Simulation summary

| Crystal | Symmetry | Method | Result | experiment |
|---|---|---|---|---|
| LaYMg | I4mm | r2SCAN meta-GGA | E_hull 29 meV per atom; E_coh per atom 3.31 eV atom⁻¹; DOS at EF 0.86 per eV per atom; γ_bare 6.09 mJ/(mol K²); density 4.38 g/cm³ | - |
| ZrAgZn11 | No. 12 | r2SCAN meta-GGA | E_hull 21 meV per atom; E_coh per atom 2.04 eV atom⁻¹; DOS at EF 0.20 per eV per atom; γ_bare 6.0 mJ/(mol K²); density 7.85 g/cm³ | - |
| YMgAgAl | F-43m | r2SCAN meta-GGA | E_hull 65 meV per atom; E_coh per atom 3.38 eV atom⁻¹; DOS at EF 0.33 per eV per atom; γ_bare 3.08 mJ/(mol K²); density 4.90 g/cm³ | - |
| Nb2FeSi2 | Immm | r2SCAN meta-GGA | E_hull 15 meV per atom; E_coh per atom 5.96 eV atom⁻¹; DOS at EF 0.49 per eV per atom; γ_bare 5.70 mJ/(mol K²); density 6.90 g/cm³ | - |
| UOs4B4 | I41/acd | r2SCAN meta-GGA | E_hull 49 meV per atom; E_coh per atom 7.30 eV atom⁻¹; DOS at EF 0.14 per eV per atom; γ_bare 3.06 mJ/(mol K²); density 16.16 g/cm³; formation energy with SOC -0.322 eV atom⁻¹ | - |
| Pd2ZrGe | No. 63 | r2SCAN meta-GGA | E_hull 90 meV per atom; E_coh per atom 5.20 eV atom⁻¹; DOS at EF 0.61 per eV per atom; γ_bare 5.72 mJ/(mol K²); density 9.37 g/cm³ | - |
| BaMg4Au | No. 51 | r2SCAN meta-GGA | E_hull 15 meV per atom; E_coh per atom 2.37 eV atom⁻¹; DOS at EF 0.63 per eV per atom; γ_bare 8.88 mJ/(mol K²); density 4.39 g/cm³; formation energy with SOC -0.333 eV atom⁻¹ | - |
| Sc3Pd5Zn | No. 193 | r2SCAN meta-GGA | E_hull 54 meV per atom; E_coh per atom 4.61 eV atom⁻¹; DOS at EF 0.48 per eV per atom; γ_bare 10.17 mJ/(mol K²); density 8.13 g/cm³ | - |
| BaAg8Te6 | R-3 | r2SCAN+rVV10 | E_hull 84 meV per atom; E_coh per atom 3.11 eV atom⁻¹; DOS at EF 0.58 per eV per atom; γ_bare 20.6 mJ/(mol K²); density 6.95 g/cm³; formation energy with SOC -0.273 eV atom⁻¹ | - |
| CuBeCr4Se8 | No. 216 | r2SCAN meta-GGA | E_hull 9 meV per atom; E_coh per atom 3.77 eV atom⁻¹; DOS at EF 0.40 per eV per atom; γ_bare 13.2 mJ/(mol K²); density 5.52 g/cm³ | - |
| Sc4CuC2 | No. 63 | r2SCAN meta-GGA | E_hull 99 meV per atom; E_coh per atom 5.47 eV atom⁻¹; DOS at EF 0.48 per eV per atom; γ_bare 7.98 mJ/(mol K²); density 3.95 g/cm³ | - |
| La2IrPdP2 | No. 187 | r2SCAN meta-GGA | E_hull 34 meV per atom; E_coh per atom 5.68 eV atom⁻¹; DOS at EF 0.35 per eV per atom; γ_bare 4.98 mJ/(mol K²); density 8.42 g/cm³; formation energy with SOC -1.363 eV atom⁻¹ | - |
| Ni3C | No. 182 | r2SCAN meta-GGA | E_hull 78 meV per atom; E_coh per atom 5.32 eV atom⁻¹; DOS at EF 0.59 per eV per atom; γ_bare 5.60 mJ/(mol K²); density 8.17 g/cm³ | Ni3C (trigonal, R-3c): density 7.957 g/cm³ |
| Hf2CoRh | No. 123 | r2SCAN meta-GGA | E_hull 25 meV per atom; E_coh per atom 6.38 eV atom⁻¹; DOS at EF 0.60 per eV per atom; γ_bare 5.64 mJ/(mol K²); density 12.98 g/cm³; formation energy with SOC -0.662 eV atom⁻¹ | - |
| Hf2Ru3Ga2 | No. 12 | r2SCAN meta-GGA | E_hull 89 meV per atom; E_coh per atom 5.93 eV atom⁻¹; DOS at EF 0.53 per eV per atom; γ_bare 8.68 mJ/(mol K²); density 11.8 g/cm³; formation energy with SOC -0.602 eV atom⁻¹ | - |
| Er3CoSi3 | No. 12 | r2SCAN meta-GGA | E_hull 2 meV per atom; DOS at EF 0.56 per eV per atom; γ_bare 9.24 mJ/(mol K²); density 8.07 g/cm³; total moment (4f moments not included) 0.00 μB per formula unit | - |